DFT results

LiH (R3m), -3% biaxial strain in the (0001) plane
functional: rev-vdW-DF2
E(ε) − E(0): 5.313 meV/atom
direction-averaged in-plane stress σip (positive for tension): -3.664 GPa

V-Co compound VCo (Pm-3m), +1.5% strain applied along the [111] axis
functional: MEAM (force field)
E(ε) − E(0): 1.723 meV/atom
σ (uniaxial, tension positive): 3.248 GPa

2H-indium monoarsenide, (0001)-plane biaxial strain: -3%
functional: BEEF-vdW
E(ε) − E(0): 18.21 meV/atom
direction-averaged in-plane stress σip (positive for tension): -3.360 GPa

zinc-blende CdSe (F-43m), +2.4% biaxial strain in the (110) plane, other dimensions held
functional: PBEsol+D3(BJ)
E(ε) − E(0): 11.89 meV/atom
direction-averaged in-plane stress σip (positive for tension): 2.777 GPa